Calculated properties

We ran r²SCAN on Sr2Pd3Au4 in Fmmm and found that its distance to the convex hull is 15 meV/atom, its cohesive energy is 3.89 eV atom⁻¹, its DOS(EF) is 0.30 per eV per atom, its bare electronic specific heat coefficient γ is 6.48 mJ/(mol K²), its theoretical density is 11.68 g/cm^3 and its ΔHf (incl. SOC) is -0.597 eV atom⁻¹. We ran r²SCAN on Mg3Zn5Ga2 in C2/c and found that its distance to the convex hull is 131 meV/atom, its cohesive energy is 1.83 eV atom⁻¹, its DOS(EF) is 0.27 per eV per atom, its bare electronic specific heat coefficient γ is 6.3 mJ/(mol K²) and its theoretical density is 5.20 g/cm^3.